Simulation summary

1. GeAsTe glass (atomic ratio Ge:As:Te = 10:5:85): r²SCAN+rVV10 (remark: a learned potential made the glass; its conductivities tend to be high) Cahill-Pohl lower limit to the thermal conductivity at room temperature 0.22 W/(m K), Cahill-Pohl minimum thermal conductivity at high temperature 0.22 W/(m K), compressional wave velocity 2.10 km s⁻¹, shear-wave velocity V$_{S}$ 1.12 km s⁻¹